{"compound": "Zr-W compound ZrW", "space_group": "Cmmm, No. 65", "method": "RPBE", "cell volume V (Z = 2) [Å³]": 75.80, "volume per atom [Å³]": 18.95}
{"compound": "rhombohedral BiI3", "method": "r2SCAN+rVV10", "volume of the unit cell (hexagonal axes, Z = 6) [Å³]": 1031}